crystal  space group  functional  result  lab value
Ta₂NiAu  P4mm  r2SCAN meta-GGA  energy above hull 70 meV/atom; cohesive energy 6.16 eV/atom; states at Fermi level 0.62 per eV per atom; unenhanced Sommerfeld coefficient 5.80 mJ/(mol K²); density 16.12 g/cm³; formation energy with spin-orbit coupling -0.186 eV/atom  -
Ca₅LaS₆  C2/m  r2SCAN meta-GGA  energy above hull 40 meV/atom; cohesive energy 5.09 eV/atom; states at Fermi level 0.20 per eV per atom; unenhanced Sommerfeld coefficient 5.8 mJ/(mol K²); density 3.13 g/cm³  -
MgPt₅P  P4/mmm  r2SCAN meta-GGA  energy above hull 0.0 meV/atom; cohesive energy 5.43 eV/atom; states at Fermi level 0.39 per eV per atom; unenhanced Sommerfeld coefficient 6.37 mJ/(mol K²); density 16.09 g/cm³; formation energy with spin-orbit coupling -0.603 eV/atom  -
Na₃GaCr₃O₈  R-3m  r2SCAN+U  energy above hull 55 meV/atom; states at Fermi level 0.33 per eV per atom; unenhanced Sommerfeld coefficient 11.6 mJ/(mol K²); density 4.36 g/cm³  -
Ni₅Al₂  Cccm  r2SCAN meta-GGA  energy above hull 105 meV/atom; cohesive energy 4.71 eV/atom; states at Fermi level 0.50 per eV per atom; unenhanced Sommerfeld coefficient 8.19 mJ/(mol K²); density 7.18 g/cm³  -
BaCu2Sb2  I4/mmm  r2SCAN meta-GGA  energy above hull 36 meV/atom; cohesive energy 3.50 eV/atom; states at Fermi level 0.35 per eV per atom; unenhanced Sommerfeld coefficient 4.10 mJ/(mol K²); density 6.96 g/cm³; formation energy with spin-orbit coupling -0.513 eV/atom  -
Sc2RuGa  P4/mmm  r2SCAN meta-GGA  energy above hull 0.0 meV/atom; cohesive energy 5.00 eV/atom; states at Fermi level 0.38 per eV per atom; unenhanced Sommerfeld coefficient 3.64 mJ/(mol K²); density 6.17 g/cm³  -
NiMnSnSe₃  P2₁/m  r2SCAN+rVV10  energy above hull 98 meV/atom; cohesive energy 3.82 eV/atom; states at Fermi level 0.35 per eV per atom; unenhanced Sommerfeld coefficient 4.98 mJ/(mol K²); density 5.94 g/cm³; formation energy with spin-orbit coupling -0.488 eV/atom  -
BiMnO₃  Cc  r2SCAN+U  energy above hull 28 meV/atom; states at Fermi level 0.07 per eV per atom; unenhanced Sommerfeld coefficient 0.85 mJ/(mol K²); density 8.34 g/cm³; formation energy with spin-orbit coupling -1.585 eV/atom  BiMnO3 (perovskite): density 8.43 g/cm³ (from unit-cell volume)
CrRu6Ga5  Immm  r2SCAN meta-GGA  energy above hull 0.0 meV/atom; cohesive energy 4.92 eV/atom; states at Fermi level 0.74 per eV per atom; unenhanced Sommerfeld coefficient 20.9 mJ/(mol K²); density 10.34 g/cm³  -
Pt₃Sn₂Ge₂  C2/m  r2SCAN meta-GGA  energy above hull 91 meV/atom; cohesive energy 4.88 eV/atom; states at Fermi level 0.32 per eV per atom; unenhanced Sommerfeld coefficient 5.32 mJ/(mol K²); density 11.6 g/cm³; formation energy with spin-orbit coupling -0.374 eV/atom  -
CeTc₄P₂  Cmmm  r2SCAN meta-GGA  energy above hull 0.0 meV/atom; cohesive energy 5.91 eV/atom; states at Fermi level 0.78 per eV per atom; unenhanced Sommerfeld coefficient 12.88 mJ/(mol K²); density 8.87 g/cm³  -